Calculated properties

Compound	Symmetry	Theory	Result
Sn2WZrSe4S4	P-1	DFT (PBEsol)	cell volume V 288.4 Å³; number of formula units Z 1
intermetallic Li3Pd4Sn11	Amm2	DFT (r2SCAN)	volume of the unit cell 753.8 Å³; number of formula units Z 2; volume per atom 20.94 Å³